Computed values

When Vac_Ca migration in Ca2 O7 V2 (space group P-1) (ion charge: 2, path: the easiest that leads in all three directions) is calculated with r2SCAN on a learned potential's paths, the 3D migration barrier is 1.36 eV. We ran r2SCAN on a learned potential's paths on Rh migration by the interstitial mechanism in LaRh2Zn2B (space group P4/mmm) (path: the easiest that leads in all three directions) and found that its 3D migration barrier is 1.84 eV.